Formula	Space group	Functional	Result
TaSe₂	#194	r2SCAN+rVV10	exfoliation energy (E_exf) 21.8 meV/Å^2; energy cost per atom of exfoliating a layer 75 meV/atom; ionisation energy of the monolayer 5.68 eV
CoNb2S6	P-1	r2SCAN+rVV10	exfoliation energy (E_exf) 22.0 meV/Å^2; energy cost per atom of exfoliating a layer 71 meV/atom; single-layer work function Φ 5.93 eV; vertical distance between the top and bottom atoms of a layer 3.59 angstrom; layer-to-layer distance in the crystal 5.88 angstrom